First-principles data

compound; symmetry; method; unit cell volume [Å³]; number of formula units Z
trigonal Mn2GaSi; #149; DFT (r2SCAN); 663.4; 12